Simulation summary

crystal, space group, theory, result
NaBrO2, P21/c, DFT (r2SCAN), volume of the unit cell 269.3 Å³; number of atoms in the cell 16
TeSeMoO9, Amm2, MACE-MPA-0 (machine-learned potential), volume of the conventional unit cell (Z = 2) 325.6 Å³